Computed values

AgLuF4 in Pnma, no. 62 was studied in HSE06, where its cell volume (Z = 4) equals 311.3 Å³. antifluorite SnMg2 was studied in CHGNet 0.3.0 (machine-learned potential), where its cell volume (Z = 4) equals 316.3 Å³. Within PET-MAD-S 1.6 (machine-learned potential), AlZn2PtY4 in R-3m, no. 166 is found to have a cell volume (hexagonal axes, 24 atoms) of 535.4 Å³. Within r²SCAN+D3(BJ), MoWS3Te in Cm, no. 8 is found to have a cell volume of 238.6 Å³ and a number of atoms in the cell of 12. TiZrSrBaO6 in Pmmm, no. 47 was studied in rigid-ion Morse (force field), where its cell volume equals 134.9 Å³ and its number of formula units Z equals 1. Al2SrS4 in I-4, no. 82 was studied in HSEsol, where its cell volume (14 atoms) equals 330.3 Å³. Within r²SCAN+U, CrCs3O4 in C2, no. 5 is found to have a cell volume (16 atoms) of 378.9 Å³. SrRbCsSe2O8 in R3m, no. 160 was studied in LDA, where its cell volume (hexagonal axes) equals 620.2 Å³ and its number of atoms in the cell equals 39. Within PET-OMat-S+D3(BJ) (machine-learned potential), C6HF5O in Cc, no. 9 is found to have a cell volume (Z = 12) of 1865 Å³ and a volume per atom of 11.95 Å³. Hf6N5 in C2/m was studied in r²SCAN, where its cell volume (22 atoms) equals 277.0 Å³. Within SevenNet-l3i5 (machine-learned potential), Zn3CoCa in Pm-3m, no. 221 is found to have a cell volume of 96.71 Å³ and a number of formula units Z of 1. BaSr3Sn4O12 in Pm was studied in r²SCAN, where its cell volume equals 269.8 Å³ and its number of formula units Z equals 1. SnHfZr2Te8 in P2/m, no. 10 was studied in MACE-MPA-0 (machine-learned potential), where its cell volume equals 420.3 Å³, its number of atoms in the cell equals 12 and its volume per atom equals 35.03 Å³. CsBSe3 in P2_1/c, no. 14 was studied in PBE, where its cell volume (Z = 4) equals 623.8 Å³. Within r²SCAN+rVV10, InCuSiSe4 in I-4, no. 82 is found to have a cell volume (14 atoms) of 344.7 Å³. Within r²SCAN, ilmenite-type LiAsO3 in R-3, no. 148 is found to have a cell volume (hexagonal axes) of 284.7 Å³ and a number of formula units Z of 6. Within PBE, RbCrCl3 in Pm-3m is found to have a cell volume (5 atoms) of 125.9 Å³. Within r²SCAN+rVV10, K2NiF4-type ZnRb2F4 in I4/mmm, no. 139 is found to have a cell volume of 228.5 Å³ and a number of atoms in the cell of 14. TlK2PO4 in Imm2, no. 44 was studied in r²SCAN+D3(BJ)-ATM, where its cell volume equals 270.7 Å³, its number of atoms in the cell equals 16 and its volume per atom equals 16.92 Å³. Within r²SCAN, NiSrLi2H6 in C2/m, no. 12 is found to have a cell volume (Z = 2) of 206.6 Å³. HgCdS2 in P3m1, no. 156 was studied in PBEsol, where its cell volume equals 100.4 Å³, its number of formula units Z equals 1 and its volume per atom equals 25.11 Å³. CoRuSi2 in P2_1, no. 4 was studied in PET-OMat-S (machine-learned potential), where its cell volume equals 97.06 Å³ and its number of formula units Z equals 2. Within PBEsol, Sc2AlN3 in Immm is found to have a cell volume (12 atoms) of 123.9 Å³ and a volume per atom of 10.32 Å³. Zr3Hf6CsN12 in P31m, no. 157 was studied in r²SCAN, where its cell volume (Z = 1) equals 354.9 Å³.